Simulation summary

Compound	Symmetry	Theory	Calculated minimum direct band gap with spin-orbit coupling [eV]
RbNTeO3F4	P-1	r²SCAN	4.05
TlCaSeBr	R3m	r²SCAN+rVV10	2.79